First-principles data

Task: estimate the r²SCAN+U result for Ba$_2$YCrO$_6$ (space group Fm$\bar{3}$m).
Answer: nearest neighbours (Cr–O) 1.88 Å, nearest neighbours (Y–O) 2.23 Å and nearest neighbours (Ba–O) 2.91 Å

Q: What does r2SCAN meta-GGA give for Pu3NaRb4O12 (space group Im-3m)?
A: The nearest neighbours (Pu–O) is 1.85 Å, the nearest neighbours (Na–O) is 2.46 Å and the nearest neighbours (Rb–O) is 3.05 Å.

Task: estimate the r²SCAN+rVV10 result for C20H22B2N2O14 (space group P-1).
Answer: nearest neighbours (H–O) 0.97 Å, nearest neighbours (H–N) 1.06 Å, nearest neighbours (C–H) 1.08 Å, nearest neighbours (C–O) 1.23 Å, nearest neighbours (B–O) 1.36 Å and nearest neighbours (C–C) 1.38 Å

Task: estimate the r2SCAN meta-GGA result for CaBeCl$_4$ (space group I4$_1$/amd).
Answer: nearest neighbours (Be–Cl) 2.02 Å and nearest neighbours (Ca–Cl) 2.85 Å